Calculated properties

## Bi2WO6 [Cmc21], electrons
r2SCAN with spin–orbit coupling results
S (600 K, doping 1e+18 cm⁻³): -602 μV/K
S (600 K, doping 1e+19 cm⁻³): -404 μV/K
S (600 K, doping 1e+20 cm⁻³): -208 μV/K